Calculated properties

At the BLYP level, zirconium silicon sulfide (P4/nmm, tetragonal) shows a unit-cell volume (6 atoms) of 108.5 Å³.